With DFT (r2SCAN), we obtain for Sc2ZrCo (space group Pnma, orthorhombic) an energy above hull of 49 meV/atom, a cohesive energy of 4.74 eV/atom, a states at Fermi level of 1.02 per eV per atom, an unenhanced Sommerfeld coefficient of 9.64 mJ/(mol K²) and a density of 4.94 g/cm³.